First-principles data

Crystal  Space group  Method  Remark  Result  experimental value
BiOSe  I4/mmm  hybrid DFT (HSE06)  -  high-frequency dielectric constant 9.77; optical refractive index 3.12; double refraction 0.268; below-gap reflectance 0.265; high-frequency polarizability α<sub>∞</sub> 11.0 Å³ per formula unit  -
CaInVF<sub>6</sub>  P312, #149  r2SCAN+U and HSE06  -  high-frequency dielectric constant 2.41; ionic dielectric constant ε<sub>ion</sub> 9.79; optical refractive index 1.55; double refraction 0.015; below-gap reflectance 0.047; high-frequency polarizability α<sub>∞</sub> 12.2 Å³ per formula unit  -
Lu(OH)2Cl  P21/m  r2SCAN and r2SCAN+rVV10  -  high-frequency dielectric constant 3.37; ionic dielectric constant ε<sub>ion</sub> 5.86; optical refractive index 1.83; double refraction 0.076; below-gap reflectance 0.087; high-frequency polarizability α<sub>∞</sub> 7.10 Å³ per formula unit  -
Cs2PoBr6  Fm-3m  hybrid DFT (HSE06)  -  high-frequency dielectric constant 3.75; optical refractive index 1.94; double refraction 0.000; below-gap reflectance 0.102; high-frequency polarizability α<sub>∞</sub> 37.5 Å³ per formula unit  -
Lu(SeO<sub>3</sub>)F  P2<sub>1</sub>/m, #11  DFT (r2SCAN)  -  high-frequency dielectric constant 2.90; ionic dielectric constant ε<sub>ion</sub> 4.82; optical refractive index 1.70; double refraction 0.229; below-gap reflectance 0.068; high-frequency polarizability α<sub>∞</sub> 8.86 Å³ per formula unit  -
BaCa<sub>3</sub>S<sub>4</sub>  P6<sub>3</sub>/mmc, #194  hybrid DFT (HSE06)  -  high-frequency dielectric constant 4.50; optical refractive index 2.12; double refraction 0.041; below-gap reflectance 0.129; high-frequency polarizability α<sub>∞</sub> 25.6 Å³ per formula unit  -
CuNiP2O7  C2  hybrid DFT (HSE06)  -  high-frequency dielectric constant 3.17; optical refractive index 1.78; double refraction 0.076; below-gap reflectance 0.079; high-frequency polarizability α<sub>∞</sub> 11.7 Å³ per formula unit  -
CuAlSnSe<sub>4</sub>  I-4, #82  r2SCANh  -  high-frequency dielectric constant 7.29; frequency of the lowest Γ-point optical mode 69 cm^-1; highest Γ-point phonon frequency including LO–TO splitting 379 cm^-1  -
BaMnS<sub>2</sub>  Pnma, #62  hybrid DFT (HSE06)  -  high-frequency dielectric constant 5.07; optical refractive index 2.25; double refraction 0.034; below-gap reflectance 0.148; high-frequency polarizability α<sub>∞</sub> 13.7 Å³ per formula unit  -
CaAu<sub>2</sub>GeSe<sub>2</sub>S<sub>2</sub>  C2, #5  hybrid DFT (HSE06)  -  high-frequency dielectric constant 6.22; optical refractive index 2.49; double refraction 0.286; below-gap reflectance 0.183; high-frequency polarizability α<sub>∞</sub> 29.7 Å³ per formula unit  -
Sr<sub>3</sub>LaCr<sub>2</sub>Mo<sub>2</sub>O<sub>12</sub>  Pm, #6  hybrid DFT (HSE06)  -  high-frequency dielectric constant 6.14; optical refractive index 2.48; double refraction 0.090; below-gap reflectance 0.181; high-frequency polarizability α<sub>∞</sub> 36.7 Å³ per formula unit  -
Ba<sub>2</sub>InAsS<sub>5</sub>  Cmc2<sub>1</sub>, #36  hybrid DFT (HSE06)  -  high-frequency dielectric constant 6.37; optical refractive index 2.52; double refraction 0.423; below-gap reflectance 0.187; high-frequency polarizability α<sub>∞</sub> 35.5 Å³ per formula unit  -
Mn(H2PO4)2·2H2O  P21/c  r2SCAN+U+rVV10 and HSE06  -  high-frequency dielectric constant 2.41; ionic dielectric constant ε<sub>ion</sub> 3.10; optical refractive index 1.55; double refraction 0.069; below-gap reflectance 0.047; high-frequency polarizability α<sub>∞</sub> 14.6 Å³ per formula unit  -
Na2W4O13  C2/m  DFT (r2SCAN)  has imaginary modes  high-frequency dielectric constant 4.40; optical refractive index 2.10; double refraction 0.564; below-gap reflectance 0.126; high-frequency polarizability α<sub>∞</sub> 33.1 Å³ per formula unit; highest polar LO phonon frequency 984 cm^-1  -
KClO<sub>4</sub>  F-43m, #216  hybrid DFT (HSE06)  -  high-frequency dielectric constant 1.95; frequency of the lowest Γ-point optical mode -90 cm^-1; highest Γ-point phonon frequency including LO–TO splitting 1203 cm^-1  -
Mg<sub>2</sub>B<sub>24</sub>C  P-4n2, #118  hybrid DFT (HSE06)  -  high-frequency dielectric constant 7.47; optical refractive index 2.73; double refraction 0.037; below-gap reflectance 0.215; high-frequency polarizability α<sub>∞</sub> 33.1 Å³ per formula unit  -
MoO(PO<sub>4</sub>)  Cc, #9  r2SCAN+U and HSE06  -  high-frequency dielectric constant 3.61; ionic dielectric constant ε<sub>ion</sub> 4.98; optical refractive index 1.90; double refraction 0.099; below-gap reflectance 0.096; high-frequency polarizability α<sub>∞</sub> 9.63 Å³ per formula unit  -
LaZn<sub>2</sub>PN<sub>4</sub>  I-42m, #121  DFT (r2SCAN)  -  high-frequency dielectric constant 6.28; ionic dielectric constant ε<sub>ion</sub> 10.5; optical refractive index 2.51; double refraction 0.108; below-gap reflectance 0.185; high-frequency polarizability α<sub>∞</sub> 14.5 Å³ per formula unit  -
orthorhombic LiCuVO<sub>4</sub>  -  hybrid DFT (HSE06)  -  high-frequency dielectric constant 4.24; optical refractive index 2.06; double refraction 0.214; below-gap reflectance 0.120; high-frequency polarizability α<sub>∞</sub> 8.78 Å³ per formula unit  -
La<sub>2</sub>OS<sub>2</sub>  P2<sub>1</sub>/c, #14  hybrid DFT (HSE06)  -  high-frequency dielectric constant 5.42; optical refractive index 2.33; double refraction 0.064; below-gap reflectance 0.159; high-frequency polarizability α<sub>∞</sub> 16.2 Å³ per formula unit  -
Ba<sub>3</sub>MgTa<sub>2</sub>O<sub>9</sub>  P-3m1, #164  hybrid DFT (HSE06)  -  high-frequency dielectric constant 4.06  -
Y4Al4O11  Pm  DFT (r2SCAN)  -  high-frequency dielectric constant 4.65; ionic dielectric constant ε<sub>ion</sub> 14.7; optical refractive index 2.16; double refraction 0.132; below-gap reflectance 0.134; high-frequency polarizability α<sub>∞</sub> 26.5 Å³ per formula unit  -
Ba<sub>3</sub>CoO<sub>5</sub>  I4/mcm, #140  hybrid DFT (HSE06)  -  high-frequency dielectric constant 4.24; optical refractive index 2.06; double refraction 0.077; below-gap reflectance 0.120; high-frequency polarizability α<sub>∞</sub> 19.2 Å³ per formula unit  -
CaCoP<sub>2</sub>O<sub>7</sub>  P-1, #2  hybrid DFT (HSE06)  -  high-frequency dielectric constant 2.86; optical refractive index 1.69; double refraction 0.017; below-gap reflectance 0.066; high-frequency polarizability α<sub>∞</sub> 11.5 Å³ per formula unit  -
MgFeSi2O6  No. 15  r2SCAN+U and HSE06  -  high-frequency dielectric constant 2.85; ionic dielectric constant ε<sub>ion</sub> 4.15; optical refractive index 1.69; double refraction 0.011; below-gap reflectance 0.066; high-frequency polarizability α<sub>∞</sub> 10.1 Å³ per formula unit  MgFeSi2O6 (phase not stated): refractive index 1.7268 (at 589 nm, greatest principal value)
BiMnS<sub>2</sub>Cl  Pnma, #62  r2SCAN and PBEsol+U  -  high-frequency dielectric constant 8.05; ionic dielectric constant ε<sub>ion</sub> 18.3; optical refractive index 2.84; double refraction 0.396; below-gap reflectance 0.229; high-frequency polarizability α<sub>∞</sub> 18.9 Å³ per formula unit  -
SrGeO<sub>3</sub>  Pm-3m, #221  HSEsol  -  high-frequency dielectric constant 3.95  -
Dy2O2(CN2)  P-3m1  DFT (r2SCAN)  -  high-frequency dielectric constant 3.83; ionic dielectric constant ε<sub>ion</sub> 6.97; optical refractive index 1.96; double refraction 0.289; below-gap reflectance 0.105; high-frequency polarizability α<sub>∞</sub> 11.2 Å³ per formula unit  -
Bi<sub>2</sub>SnTe<sub>4</sub>  R-3m, #166  r2SCAN and r2SCAN+rVV10  -  high-frequency dielectric constant 29.1; ionic dielectric constant ε<sub>ion</sub> 91.5; optical refractive index 5.40; double refraction 0.976; below-gap reflectance 0.473; high-frequency polarizability α<sub>∞</sub> 51.5 Å³ per formula unit  -
Pb2Mn2CrO9  P-1  hybrid DFT (HSE06)  -  high-frequency dielectric constant 5.51; optical refractive index 2.35; double refraction 0.230; below-gap reflectance 0.162; high-frequency polarizability α<sub>∞</sub> 26.3 Å³ per formula unit  -
CsYP2O7 (cesium yttrium pyrophosphate)  P21/c  hybrid DFT (HSE06)  -  high-frequency dielectric constant 2.45; optical refractive index 1.57; double refraction 0.009; below-gap reflectance 0.049; high-frequency polarizability α<sub>∞</sub> 14.4 Å³ per formula unit  -
SrB2Se6  Cmc21  hybrid DFT (HSE06)  -  high-frequency dielectric constant 5.39; optical refractive index 2.32; double refraction 0.359; below-gap reflectance 0.158; high-frequency polarizability α<sub>∞</sub> 31.3 Å³ per formula unit  -